Simulation summary

## In5As3S3 [Pmm2], (110) surface, ending in half a plane of In over S
r2SCAN+rVV10 results
tensile surface stress τ averaged over in-plane directions: 0.6 N/m

## Ba3Sc2O6 [I4/mmm]
HSE06 results
theoretical minimum vertical gap between the valence and conduction bands: 3.42 eV
bandgap calculated with spin–orbit coupling (SOC): 3.42 eV

## MgAl2O4 spinel [Fd-3m]
r2SCAN results
crystal density: 3.59 g/cm³
energy relative to the most stable decomposition products: -41 meV atom⁻¹
E_coh per atom: 6.15 eV atom⁻¹
observed: density 3.55 g/cm³ (spinel, specific gravity of mineral), cohesive energy 6.101 eV per atom

## rhombohedral Y-Ir-Pd compound Y₄IrPd₂ [R-3m]
r2SCAN results
ωp: 3.60 eV
rms Fermi velocity ⟨v_F²⟩^(1/2): 5.51 ×10⁵ m/s
bulk resistivity × electron mean free path: 21.7 ×10⁻¹⁶ Ω m²
lowest free-carrier plasma energy: 3.29 eV
Drude plasma energy (maximum over directions): 3.75 eV
ρ × λ (best axis): 20.2 ×10⁻¹⁶ Ω m²

## cubic Na₃AsSe₃ [P2₁3]
r2SCAN+rVV10 results
bulk modulus B: 23 GPa

## Cmcm Hf₃AlN (001)/P6₃mc GaN (0001)B, fit 4
r2SCAN+rVV10 with HSE06 band edges results
remark: this method failed a lab check: a barrier's change between two metals on one substrate
n-type SBH: 0.657 eV
p-type SBH: 2.54 eV

## alpha-AuSe [C2/m]
rev-vdW-DF2 results
crystal density: 9.68 g/cm³
energy relative to the most stable decomposition products: -25 meV atom⁻¹
electronic DOS g(EF): 0.14 per eV per atom

## tetragonal LiPN₂ [I-42d]
HSE06 results
ε∞: 3.91
index of refraction: 1.98
linear birefringence: 0.040
reflectance in the transparent region below the gap: 0.108
electronic polarisability: 4.37 Å³ per formula unit

## orthorhombic Hf-Ni-Al compound HfNiAl₂ [Cmcm]
r2SCAN results
Ni NQCC (absolute value): 15.0 MHz
highest pure quadrupole resonance frequency of nickel: 7.70 MHz
EFG Vzz (Al): 1.46 ×10²¹ V/m²
Al quadrupolar asymmetry parameter ηQ: 0.02
Al NQCC (absolute value): 5.18 MHz
highest pure quadrupole resonance frequency of aluminum: 1.55 MHz

## rhombohedral Sc-W-Fe compound ScW₂Fe₉ [R-3m]
r2SCAN results
shortest Fe–Fe bond length: 2.38 Å
shortest W–Fe bond length: 2.74 Å
shortest Sc–Fe bond length: 2.78 Å

## triclinic C₃₂H₂₆CrN₆S₈ [P-1]
r2SCAN+rVV10 results
chromium site moment: 2.25 μB

## Sc4SeS3 [P63/mmc], neutral S vacancy (site 2 of 2), 48-atom cell
r2SCAN results
average outward breathing displacement of the defect's nearest neighbours: 0.047 Å
maximum atomic displacement in the host lattice: 0.081 Å

## rhombohedral Sr-Ir-Pd-Al compound SrIrPd₂Al₄ [R-3m]
r2SCAN results
N(EF): 0.46 per eV per atom

## tetragonal Hf-Pt-In compound HfPt₆In [P4/mmm]
r2SCAN results
bulk modulus B: 230 GPa

## orthorhombic ordered Cd₀.₅Zn₀.₅Se [Pmn2₁], free carriers (electrons)
r2SCAN+SOC results
thermoelectric power at 900 K and a carrier density of 1e+18 cm⁻³: -368 μV K⁻¹
thermoelectric power at 900 K and a carrier density of 1e+19 cm⁻³: -184 μV K⁻¹
thermoelectric power at 900 K and a carrier density of 1e+20 cm⁻³: -63 μV K⁻¹

## Hf3Mn2In3 [P-62m]
r2SCAN results
shortest Hf–Mn bond length: 2.78 Å
shortest Mn–In bond length: 2.89 Å